First-principles data

rev-vdW-DF2 predicts that a sheet of GeSb2Se2Te2 (R3m) (1 layer) (remark: doubtful) has a cleavage energy Ecl of 0.38 J/m^2.
rev-vdW-DF2 predicts that a freestanding sheet of zirconium(I) bromide (R-3m, #166) (thickness 1 layer) has a cleavage energy Ecl of 0.31 J/m^2.
rev-vdW-DF2 gives a freestanding sheet of orthorhombic argentic fluoride (N = 2 layers) a cleavage energy Ecl of 0.54 J/m^2.
PBE+D3(BJ) gives a freestanding sheet of indium(II) sulfide (C2/m, #12) (N = 2 layers) a cleavage energy Ecl of 0.56 J/m^2.